Calculated properties

formula & symmetry & functional & result \\
\hline
Sn$_{2}$CaGeTe$_{4}$ & P2/m, monoclinic & r²SCAN+rVV10 & elastic constant (C44) 46.1 GPa; elastic constant (C55) 45.9 GPa; elastic constant (C66) 31.7 GPa; elastic constant (C15) -19.6 GPa; elastic constant (C25) 19.1 GPa; elastic constant (C35) 1.3 GPa \\
GaPd$_{5}$Mg & P4/mmm, tetragonal & r2SCAN & elastic constant (C11) 194 GPa; elastic constant (C12) 96.8 GPa; elastic constant (C13) 136 GPa; elastic constant (C33) 150 GPa; elastic constant (C44) 59.2 GPa; elastic constant (C66) 48.5 GPa \\
Ga$_{2}$IrMg$_{8}$ & C2/m, monoclinic & r2SCAN & elastic constant (C46) -5.4 GPa \\
ZrTi2Sn & Cmcm & r2SCAN & elastic constant (C44) 65.9 GPa; elastic constant (C55) 111 GPa; elastic constant (C66) 66.7 GPa \\
Y$_{4}$SiTe$_{3}$ & Cmmm, orthorhombic & r²SCAN+rVV10 & elastic constant (C44) 27.6 GPa; elastic constant (C55) 70.4 GPa; elastic constant (C66) 26.9 GPa \\
MgPt2Ge & Cmcm & r2SCAN & elastic constant (C11) 144 GPa; elastic constant (C12) 121 GPa; elastic constant (C13) 121 GPa; elastic constant (C22) 217 GPa; elastic constant (C23) 126 GPa; elastic constant (C33) 293 GPa \\
Ba2Al3O6F & P-1 & r2SCAN & elastic constant (C45) 4.6 GPa; elastic constant (C46) -2.1 GPa; elastic constant (C56) 0.6 GPa \\
InSb$_{2}$S$_{4}$Cl & C2/m, monoclinic & r²SCAN+rVV10 & elastic constant (C44) 17.8 GPa; elastic constant (C55) 21.5 GPa; elastic constant (C66) 32.6 GPa; elastic constant (C15) 12.3 GPa; elastic constant (C25) 7.9 GPa; elastic constant (C35) -0.5 GPa \\
C10H10N2O2S & Cc & r²SCAN+rVV10 & elastic constant (C46) 1.5 GPa \\
PdP$_{3}$O$_{9}$ & P$\bar{1}$, triclinic & r2SCAN & elastic constant (C11) 70.2 GPa; elastic constant (C12) 9.0 GPa; elastic constant (C13) 21.0 GPa; elastic constant (C22) 51.8 GPa; elastic constant (C23) 4.9 GPa; elastic constant (C33) 72.0 GPa \\
Co2P2O7·2H2O & P21/c & r²SCAN+U & elastic constant (C46) -7.8 GPa \\
RuCrCaP$_{2}$ & I$\bar{4}$m2, tetragonal & r2SCAN & elastic constant (C11) 236 GPa; elastic constant (C12) 60.1 GPa; elastic constant (C13) 51.6 GPa; elastic constant (C33) 121 GPa; elastic constant (C44) 79.7 GPa; elastic constant (C66) 96.6 GPa \\
PdC4N2H6Br2 & P21/c & r²SCAN+rVV10 & elastic constant (C44) 2.2 GPa; elastic constant (C55) 8.7 GPa; elastic constant (C66) 7.8 GPa; elastic constant (C15) 1.1 GPa; elastic constant (C25) -2.9 GPa; elastic constant (C35) 4.2 GPa \\
Cu$_{2}$Zr$_{2}$Mg & P4/mbm, tetragonal & r2SCAN & elastic constant (C11) 149 GPa; elastic constant (C12) 74.7 GPa; elastic constant (C13) 97.0 GPa; elastic constant (C33) 117 GPa; elastic constant (C44) 43.7 GPa; elastic constant (C66) 60.6 GPa \\
Pt$_{3}$PdHf$_{4}$ & Pm, monoclinic & r2SCAN & elastic constant (C46) -3.7 GPa \\
NiSbTe & Pmn2$_{1}$, orthorhombic & r2SCAN & elastic constant (C11) 145 GPa; elastic constant (C12) 60.9 GPa; elastic constant (C13) 40.7 GPa; elastic constant (C22) 136 GPa; elastic constant (C23) 66.2 GPa; elastic constant (C33) 164 GPa \\